Compound & Symmetry & Method & Electron Fröhlich coupling constant & Electron polaron binding energy [meV] & Electron polaron mass [m_e] & Fröhlich α (holes) & Polaronic binding energy of a hole [meV] & Hole polaron effective mass [m_e] \\
\hline
NbNaO2 & P6_3/mmc & DFT (r2SCAN) & 0.691 & 42 & 1.4 & 0.567 & 35 & 0.77 \\